r2SCAN+U run on Sc2AlMoO6 [#146], at 300 K finished: cubic anharmonic force as a percentage of the harmonic force at classical thermal displacements = 14, four-phonon share of heat-carrying phonon scattering in per cent = 2, coherences' conductivity κC as a percentage of total lattice thermal conductivity = 2
r2SCAN+U run on ScCr2VO6 [#146], at 600 K finished: cubic anharmonic force as a percentage of the harmonic force at classical thermal displacements = 20, four-phonon share of heat-carrying phonon scattering in per cent = 5, coherences' conductivity κC as a percentage of total lattice thermal conductivity = 7
r²SCAN run on magnesium tetraphosphide [#14], at 300 K finished: cubic anharmonic force as a percentage of the harmonic force at classical thermal displacements = 16, four-phonon share of heat-carrying phonon scattering in per cent = 10, coherences' conductivity κC as a percentage of total lattice thermal conductivity = 2
r2SCAN+U run on ZnV3O8 [#45], at 600 K finished: cubic anharmonic force as a percentage of the harmonic force at classical thermal displacements = 21, four-phonon share of heat-carrying phonon scattering in per cent = 24, coherences' conductivity κC as a percentage of total lattice thermal conductivity = 59
r2SCAN+U run on perovskite holmium chromite, at 600 K finished: cubic anharmonic force as a percentage of the harmonic force at classical thermal displacements = 19, four-phonon share of heat-carrying phonon scattering in per cent = 13, coherences' conductivity κC as a percentage of total lattice thermal conductivity = 11
r2SCAN+U run on LaMoO4 [Cmcm], at 600 K finished: cubic anharmonic force as a percentage of the harmonic force at classical thermal displacements = 23, four-phonon share of heat-carrying phonon scattering in per cent = 13, coherences' conductivity κC as a percentage of total lattice thermal conductivity = 18
r²SCAN run on Ba4Nb2TeO12 [#160], at 300 K finished: cubic anharmonic force as a percentage of the harmonic force at classical thermal displacements = 15, four-phonon share of heat-carrying phonon scattering in per cent = 10, coherences' conductivity κC as a percentage of total lattice thermal conductivity = 18
r²SCAN run on germanium disulfide [#122], at 300 K finished: cubic anharmonic force as a percentage of the harmonic force at classical thermal displacements = 16, four-phonon share of heat-carrying phonon scattering in per cent = 13, coherences' conductivity κC as a percentage of total lattice thermal conductivity = 1
r²SCAN run on Mn2AlCr3S8 [R-3m], at 600 K finished: cubic anharmonic force as a percentage of the harmonic force at classical thermal displacements = 23, four-phonon share of heat-carrying phonon scattering in per cent = 8, coherences' conductivity κC as a percentage of total lattice thermal conductivity = 5
r2SCAN+rVV10 run on La4N2Te2S [#12], at 600 K finished: cubic anharmonic force as a percentage of the harmonic force at classical thermal displacements = 21, four-phonon share of heat-carrying phonon scattering in per cent = 12, coherences' conductivity κC as a percentage of total lattice thermal conductivity = 9
r²SCAN run on monoclinic silver(II) oxide, at 600 K finished: cubic anharmonic force as a percentage of the harmonic force at classical thermal displacements = 26, four-phonon share of heat-carrying phonon scattering in per cent = 23, coherences' conductivity κC as a percentage of total lattice thermal conductivity = 9
r2SCAN+U+rVV10 run on TiCl3 [C2/c], at 300 K finished: cubic anharmonic force as a percentage of the harmonic force at classical thermal displacements = 20, four-phonon share of heat-carrying phonon scattering in per cent = 13, coherences' conductivity κC as a percentage of total lattice thermal conductivity = 7
r²SCAN run on CaMnOS [Cmc21], at 300 K finished: cubic anharmonic force as a percentage of the harmonic force at classical thermal displacements = 22, four-phonon share of heat-carrying phonon scattering in per cent = 10, coherences' conductivity κC as a percentage of total lattice thermal conductivity = 3
r²SCAN run on Zr2FePtBi2 [#122], at 300 K finished: cubic anharmonic force as a percentage of the harmonic force at classical thermal displacements = 13, four-phonon share of heat-carrying phonon scattering in per cent = 3, coherences' conductivity κC as a percentage of total lattice thermal conductivity = 2
r²SCAN run on Lu4Hf3O12 [P-1], at 600 K finished: cubic anharmonic force as a percentage of the harmonic force at classical thermal displacements = 20, four-phonon share of heat-carrying phonon scattering in per cent = 10, coherences' conductivity κC as a percentage of total lattice thermal conductivity = 22
r²SCAN run on Sr2CuTe2F2 [P-4m2], at 300 K finished: cubic anharmonic force as a percentage of the harmonic force at classical thermal displacements = 25, four-phonon share of heat-carrying phonon scattering in per cent = 7, coherences' conductivity κC as a percentage of total lattice thermal conductivity = 4
r²SCAN run on AuAlCr4S8 [#216], at 600 K finished: cubic anharmonic force as a percentage of the harmonic force at classical thermal displacements = 24, four-phonon share of heat-carrying phonon scattering in per cent = 21, coherences' conductivity κC as a percentage of total lattice thermal conductivity = 13
r2SCAN+rVV10 run on Ba5TeS4 [#12], at 300 K finished: cubic anharmonic force as a percentage of the harmonic force at classical thermal displacements = 19, four-phonon share of heat-carrying phonon scattering in per cent = 6, coherences' conductivity κC as a percentage of total lattice thermal conductivity = 5
r²SCAN run on La4VOSe6 [P63mc], at 300 K finished: cubic anharmonic force as a percentage of the harmonic force at classical thermal displacements = 17, four-phonon share of heat-carrying phonon scattering in per cent = 21, coherences' conductivity κC as a percentage of total lattice thermal conductivity = 26
r2SCAN+rVV10 run on Sr2OI2 [Ibam], at 300 K finished: cubic anharmonic force as a percentage of the harmonic force at classical thermal displacements = 20, four-phonon share of heat-carrying phonon scattering in per cent = 12, coherences' conductivity κC as a percentage of total lattice thermal conductivity = 17
r²SCAN run on SrMgO2 [#62], at 600 K finished: cubic anharmonic force as a percentage of the harmonic force at classical thermal displacements = 23, four-phonon share of heat-carrying phonon scattering in per cent = 10, coherences' conductivity κC as a percentage of total lattice thermal conductivity = 16
r2SCAN+U run on manganese metasilicate clinopyroxene, at 600 K finished: cubic anharmonic force as a percentage of the harmonic force at classical thermal displacements = 20, four-phonon share of heat-carrying phonon scattering in per cent = 18, coherences' conductivity κC as a percentage of total lattice thermal conductivity = 39
r²SCAN run on Fe2Al3Si3 [#14], at 300 K finished: cubic anharmonic force as a percentage of the harmonic force at classical thermal displacements = 14, four-phonon share of heat-carrying phonon scattering in per cent = 11, coherences' conductivity κC as a percentage of total lattice thermal conductivity = 34
r2SCAN+U run on MnNbO3 [#2], at 600 K finished: cubic anharmonic force as a percentage of the harmonic force at classical thermal displacements = 22, four-phonon share of heat-carrying phonon scattering in per cent = 12, coherences' conductivity κC as a percentage of total lattice thermal conductivity = 15
r²SCAN run on Zn4InGaO7 [#194], at 600 K finished: cubic anharmonic force as a percentage of the harmonic force at classical thermal displacements = 26, four-phonon share of heat-carrying phonon scattering in per cent = 17, coherences' conductivity κC as a percentage of total lattice thermal conductivity = 5
r²SCAN run on Ce2Ac2O7 [Fd-3m], at 300 K finished: cubic anharmonic force as a percentage of the harmonic force at classical thermal displacements = 14, four-phonon share of heat-carrying phonon scattering in per cent = 6, coherences' conductivity κC as a percentage of total lattice thermal conductivity = 11
r²SCAN run on α-boron, at 600 K finished: cubic anharmonic force as a percentage of the harmonic force at classical thermal displacements = 17, four-phonon share of heat-carrying phonon scattering in per cent = 4, coherences' conductivity κC as a percentage of total lattice thermal conductivity = 2
r²SCAN run on Sr-åkermanite (strontium magnesium disilicate) [#113], at 600 K finished: cubic anharmonic force as a percentage of the harmonic force at classical thermal displacements = 20, four-phonon share of heat-carrying phonon scattering in per cent = 18, coherences' conductivity κC as a percentage of total lattice thermal conductivity = 38
r²SCAN run on La2O2(O2) [#12], at 300 K finished: cubic anharmonic force as a percentage of the harmonic force at classical thermal displacements = 17, coherences' conductivity κC as a percentage of total lattice thermal conductivity = 3
r2SCAN+rVV10 run on CuInGa4Te8 [#111], at 600 K finished: cubic anharmonic force as a percentage of the harmonic force at classical thermal displacements = 28, four-phonon share of heat-carrying phonon scattering in per cent = 16, coherences' conductivity κC as a percentage of total lattice thermal conductivity = 6
r2SCAN+U run on Ga2VO4 [Imma], at 600 K finished: cubic anharmonic force as a percentage of the harmonic force at classical thermal displacements = 23, four-phonon share of heat-carrying phonon scattering in per cent = 7, coherences' conductivity κC as a percentage of total lattice thermal conductivity = 5
r²SCAN run on Sm3MnAlS7 [P63], at 300 K finished: cubic anharmonic force as a percentage of the harmonic force at classical thermal displacements = 18, four-phonon share of heat-carrying phonon scattering in per cent = 4, coherences' conductivity κC as a percentage of total lattice thermal conductivity = 12